{"formula": "NpCe2Li3S6", "sg": "C2/m", "xc": "r²SCAN", "⟨q_Bader⟩(Li) [e]": 0.91, "⟨q_Bader⟩(Ce) [e]": 1.85, "⟨q_Bader⟩(Np) [e]": 1.88, "⟨q_Bader⟩(S) [e]": -1.39}
{"formula": "MnP-type CoP", "xc": "r²SCAN", "remark": "metallic, and in good metals electrons carry most of the heat", "electronic thermal conductivity from the Wiedemann–Franz law at 300 K [W/(m·K)]": 24, "B/G": 1.69, "longitudinal wave speed c_L [km/s]": 7.35, "transverse sound velocity [km/s]": 4.23, "Debye sound velocity v_D [km/s]": 4.70, "Debye temperature θ_D [K]": 623, "κ_ph,min [W/(m·K)]": 1.7}
{"formula": "Au3Ag2Mg", "sg": "Cmmm", "xc": "r²SCAN", "interband ε_2 at 3 eV": 4.4, "interband ε_2 at 5 eV": 4.3}
{"formula": "Rb2Cu2GeCl6", "sg": "C2/m", "xc": "r2SCAN+rVV10", "energy above the convex hull [meV per atom]": 88, "cohesive energy [eV/atom]": 3.30, "density [g/cm³]": 3.35}
{"formula": "Cu4Ag3Pt", "sg": "Pmm2", "case": "(010) plane strained biaxially by +1.5%, remaining dimensions unchanged", "xc": "r²SCAN", "⟨d_NN⟩ [angstrom]": 2.668, "shortest Pt–neighbor distance in the first coordination shell [angstrom]": 2.640, "longest Pt–X distance (X = first-shell neighbor) [angstrom]": 2.865}
{"formula": "ordered Mg0.25Hg0.75Se0.25Te0.75", "sg": "R3m", "xc": "GGA-PBEsol", "Voigt–Reuss–Hill shear modulus [GPa]": 12.64, "VRH Young's modulus [GPa]": 34.44, "C11 [GPa]": 63.73, "C12 [GPa]": 34.12, "C13 [GPa]": 28.64, "C33 [GPa]": 65.78}
{"formula": "MoCaLi2Cl8", "sg": "P-1", "xc": "r2SCAN+U+rVV10", "closest Li–Cl contact distance [angstrom]": 2.32, "closest Mo–Cl contact distance [angstrom]": 2.36, "closest Ca–Cl contact distance [angstrom]": 2.67}
{"formula": "Bi2Te3(0001) with a Mg2Ge(111) overlayer", "xc": "r2SCAN+rVV10", "work per unit area to separate the interface into two free surfaces [J/m²]": 0.573, "shortest interatomic distance across the interface [angstrom]": 2.92}
{"formula": "Au2ZnGa8", "sg": "C2/m", "xc": "r²SCAN", "mean atomic volume [A^3/atom]": 19}
{"formula": "PdSr2BaO5", "sg": "Immm", "xc": "r²SCAN", "bulk modulus B_0 [GPa]": 111}
{"formula": "Sr10In2N3", "sg": "C2/m", "xc": "r2SCAN+rVV10", "5s-projected electron count per In site in the occupied bands": 1.6, "In 5s-band center vs. E_F (occupied states) [eV]": -4.88, "5p-projected electron count per In site in the occupied bands": 3.7, "In 5p-band center vs. E_F (occupied states) [eV]": -0.71, "2p-projected electron count per N site in the occupied bands": 4.8, "N 2p-band center vs. E_F (occupied states) [eV]": -2.01}
{"formula": "NiBa2F6", "case": "slab model of the (0001) surface, thickness: approx. 9 Å, indexing: ordered cell, substitution: Pb for outermost Ba", "xc": "r²SCAN", "electron affinity χ [eV]": 2.6}
{"formula": "orthorhombic Ca2Si", "sg": "Pnma", "case": "Si-site B", "xc": "r2SCAN with HSE06 band edges", "transition level ε(0/1−) measured from the VBM [eV]": 0.41, "transition level ε(0/1−) measured down from the CBM [eV]": 0.30}
{"formula": "SnInCu6", "sg": "P-6m2", "case": "+0.75% (0001) biaxial strain", "xc": "r²SCAN", "strain component in the direction normal to (0001) [%]": -0.605}
{"formula": "Na3MoCl6", "sg": "P-31c", "case": "at 300 K", "xc": "r2SCAN+U+rVV10", "lattice thermal conductivity κ_L in the a direction [W/(m·K)]": 0.92, "b-direction phonon thermal conductivity k_ph [W/(m·K)]": 0.92, "phonon thermal conductivity parallel to c [W/(m·K)]": 1.1}
{"formula": "Mo2Sb2O11", "sg": "R32", "xc": "HSE", "computed band-gap energy [eV]": 4.6}
{"formula": "Cr2Ag2SbS6", "sg": "C2/m", "xc": "r2SCAN and HSE06", "electronic contribution to the dielectric constant": 7.26, "ionic contribution to the dielectric constant": 3.30, "refractive index": 2.69, "refractive index anisotropy (Δn)": 0.438, "electronic zero-frequency reflectivity R(0)": 0.210, "α_el [Å³ per formula unit]": 40.3}
{"formula": "InO", "sg": "Fm-3m", "case": "no spin", "xc": "r²SCAN", "mean atomic volume [A^3/atom]": 16}
{"formula": "Hg2MgS3", "sg": "Cmc2_1", "xc": "r2SCAN and r2SCAN+rVV10", "maximum Pockels coefficient r_max [pm/V]": 9.70, "maximum electro-optic figure of merit n³r [pm/V]": 155, "highest n³r normalized by the relative permittivity in the field direction [pm/V]": 10.9}
{"formula": "SrSe3", "sg": "Aea2", "xc": "HSE", "computed band-gap energy [eV]": 1.1}
{"formula": "ZrCu2K2Te4", "sg": "C222", "xc": "r2SCAN+rVV10", "V_zz(K) [×10²¹ V/m²]": -0.36, "asymmetry parameter η of the K EFG tensor": 0.16, "absolute value of eQV_zz/h at the potassium nucleus [MHz]": 0.529, "highest nuclear quadrupole resonance frequency of potassium [MHz]": 0.266, "V_zz(Zr) [×10²¹ V/m²]": 2.91, "asymmetry parameter η of the Zr EFG tensor": 0.02}
{"formula": "CsC6HO4Cl2·2H2O", "sg": "P2_1/c", "xc": "r²SCAN", "r2SCAN gap without SOC [eV]": 1.31}
{"formula": "Sn2Se3", "sg": "R-3m", "xc": "r2SCAN+rVV10", "C33 [GPa]": 29.46, "C44 [GPa]": 10.46, "Voigt-Reuss-Hill Poisson ratio ν_VRH": 0.262}
{"formula": "Y2SbTe", "sg": "R-3m", "case": "(11-20) surface, film thickness 6.5 Å", "xc": "r²SCAN", "density of states within about 0.2 eV of the Fermi energy [states/eV per atom]": 0.435}